Computed values

With LAK, we obtain for Nb6MnIn in Pm-3 a near-Fermi-level density of states (DOS, window half-width ≈ 0.2 eV) of 0.595 states/eV per atom.
Calculations on RhNpRuO6 in P-31c with r2SCAN+U yield a magnetic moment of 0.00 μB/atom.
With r2SCAN meta-GGA, we obtain for NbV2Sb in P4_2/mmc a N(EF) including spin-orbit coupling of 0.34 per eV per atom.
With r2SCAN+rVV10, we obtain for SrLaAuTeSe2 in Cmcm a main component Vzz of the EFG tensor at Sr of -2.92 ×10²¹ V/m², a ηQ(Sr) of 0.11, an abs(CQ) for Sr of 21.5 MHz, a highest-frequency Sr NQR line of 3.58 MHz, a main component Vzz of the EFG tensor at La of 3.78 ×10²¹ V/m² and a ηQ(La) of 0.30.